Computed values

compound & theory & remark & result \\
\hline
CuBi in which Ag and Pb respectively replace 2 of 12 Cu and 5 of 12 Bi atoms & r2SCAN & - & volume change vs. the unreacted elements -3.70 %; enthalpy of formation 0.0894 eV/atom; ΔE vs. competing phases 0.089 eV/atom \\
NiAl$_3$ with antimony occupying 2 out of 24 aluminum sites & r2SCAN & it fails the test of stability & volume change vs. the unreacted elements -4.45 %; enthalpy of formation -0.349 eV/atom; ΔE vs. competing phases 0.093 eV/atom \\
Cu$_9$In$_4$ with tin occupying 2 out of 16 indium sites & r2SCAN & - & volume change vs. the unreacted elements -9.77 %; enthalpy of formation -0.0169 eV/atom; ΔE vs. competing phases 0.021 eV/atom \\
NiGa & r2SCAN & - & volume change vs. the unreacted elements -19.77 %; enthalpy of formation -69.70 kJ/mol; ΔE vs. competing phases 7.56 kJ/mol; elastic modulus 140.200 GPa; volume modulus of elasticity 176.4 GPa; modulus of elasticity in shear 51.2 GPa \\
Cu$_3$Al with cobalt occupying 4 out of 18 copper sites & r2SCAN & it fails the test of stability & volume change vs. the unreacted elements -3.95 %; enthalpy of formation -0.161 eV/atom; ΔE vs. competing phases 0.087 eV/atom \\
PdSn4 with In on 5 of 16 Sn sites & r2SCAN & it fails the test of stability & volume change vs. the unreacted elements -1.76 %; enthalpy of formation -0.273 eV/atom; ΔE vs. competing phases 0.010 eV/atom \\
AuPb3 & r2SCAN & - & volume change vs. the unreacted elements -0.934 %; enthalpy of formation -24.24 kJ/mol; ΔE vs. competing phases -0.60 kJ/mol; elastic modulus 31.9 GPa; volume modulus of elasticity 53 GPa; modulus of elasticity in shear 11 GPa \\
Ag3Sn with Al on 3 of 6 Sn sites & r2SCAN & - & volume change vs. the unreacted elements -3.55 %; enthalpy of formation -0.0153 eV/atom; ΔE vs. competing phases -0.0027 eV/atom \\
NiIn with Pd on 2 of 12 Ni sites and Pb on 2 of 12 In sites & r2SCAN & - & volume change vs. the unreacted elements -7.07 %; enthalpy of formation -0.2269 eV/atom; ΔE vs. competing phases 0.0198 eV/atom \\
Cu$_5$Zn$_8$ in which Pt and In respectively replace 4 of 10 Cu and 5 of 16 Zn atoms & r2SCAN & it fails the test of stability & volume change vs. the unreacted elements -7.39 %; enthalpy of formation -0.265 eV/atom; ΔE vs. competing phases 0.061 eV/atom \\
Ni3Sn2 with Au on 5 of 12 Ni sites and Zn on 4 of 8 Sn sites & r2SCAN & it fails the test of stability & volume change vs. the unreacted elements -3.69 %; enthalpy of formation -0.173 eV/atom; ΔE vs. competing phases 0.059 eV/atom \\
AuSn$_4$ in which Ni and Pb respectively replace 1 of 4 Au and 5 of 16 Sn atoms & r2SCAN & - & volume change vs. the unreacted elements -0.25 %; enthalpy of formation -0.0688 eV/atom; ΔE vs. competing phases 0.0368 eV/atom \\
Ni$_3$Sn$_2$ in which Cu and In respectively replace 1 of 12 Ni and 4 of 8 Sn atoms & r2SCAN & - & volume change vs. the unreacted elements -12.62 %; enthalpy of formation -0.2107 eV/atom; ΔE vs. competing phases 0.0112 eV/atom \\
AuAl$_2$ with palladium occupying 3 out of 7 gold sites & r2SCAN & - & volume change vs. the unreacted elements 10.1 %; enthalpy of formation -0.552 eV/atom; ΔE vs. competing phases 0.013 eV/atom \\
Pd$_3$Bi & r2SCAN & - & volume change vs. the unreacted elements -15.3 %; enthalpy of formation -96.4 kJ/mol; ΔE vs. competing phases -6.4 kJ/mol; elastic modulus 84.2 GPa; volume modulus of elasticity 138 GPa; modulus of elasticity in shear 30 GPa \\
AgAl with antimony occupying 1 out of 10 aluminum sites & r2SCAN & it fails the test of stability & volume change vs. the unreacted elements -1.55 %; enthalpy of formation 0.0219 eV/atom; ΔE vs. competing phases 0.068 eV/atom \\